Computed values

Q: What does DFT-r2SCAN give for NiPdTiZn in I4̄m2, No. 119?
A: The field gradient Vzz (Zn) is -0.27 ×10²¹ V/m², the field gradient's asymmetry (Zn) is 0.00, the quadrupole coupling size (Zn) is 0.807 MHz and the highest NQR line (Zn) is 0.242 MHz.

Task: estimate the DFT-r2SCAN result for a Ho₅Mg₂₄(100) slab in I4̄3m, No. 217 (terminated by a half layer of Mg, with Ho beneath and, on the other side, terminated by a half layer of Mg, with 4 Mg beneath).
Answer: mean surface energy 0.92 J/m² and mean tensile surface stress averaged over directions 0.5 N/m

Task: estimate the DFT-r2SCAN result for Lu3Ni8Al in P63/mmc.
Answer: electrons per atom (filled shells, Al 3p) 2.5 and band centre from the Fermi level (filled shells, Al 3p) -3.64 eV

Q: What does DFT-HSE06 give for FeIn₄ in Im3̄m, No. 229 (remark: doubtful)?
A: The formation energy is 0.1 eV/atom.

Q: What does DFT-r2SCAN give for Ag₈Mg in I4/mmm, No. 139?
A: The colour CIELAB (L*) is 98, the colour CIELAB (a*) is -2, the colour CIELAB (b*) is 5 and the colour CIELAB (C*) is 5.

Q: What does DFT-r2SCAN give for the (010) surface of Sc6Ru5Si in Cmmm (ending in Sc2RuSi over Sc2Ru2)?
A: The work function is 3.9 eV.

Q: What does mBEEF give for HfO₄V in C2/m, No. 12 (+2.4% biaxial strain in the (001) plane, other dimensions held)?
A: The largest spin moment on one atom is 1.093 μB.

Q: What does DFT-r2SCAN give for Ge₁₀Ir₄Tb₅ in P4/mbm, No. 127?
A: The states at Fermi level with spin-orbit coupling is 0.36 per eV per atom.

Q: What does DFT-r2SCAN give for BaCaF₂ in R3̄m, No. 166 (at 300 K) (remark: metallic, and in good metals electrons carry most of the heat; the lattice part leaves out scattering by electrons, so may be too high)?
A: The lattice thermal conductivity within one 100 nm grain (a) is 3.0 W/(m K), the lattice thermal conductivity within one 100 nm grain (b) is 3.0 W/(m K) and the lattice thermal conductivity within one 100 nm grain (c) is 2.7 W/(m K).

Task: estimate the DFT-PBEsol result for Al₂AuCuS₄ in I4̄, No. 82.
Answer: formation energy -0.7 eV/atom

Q: What does DFT-r2SCAN give for AuTiZr₂ in P4₂/mmc, No. 131?
A: The states at the Fermi level is 0.78 per eV per atom.

Q: What does r2SCAN+U give for Nb2WO6 in P42/mnm?
A: The gap slope with pressure is 2.8 meV/GPa, the theoretical gap slope with log volume is -0.67 eV, the theoretical least direct gap slope with log volume is -1.22 eV, the log moment slope with log volume is 0.49 and the hydrostatic bulk modulus is 242 GPa.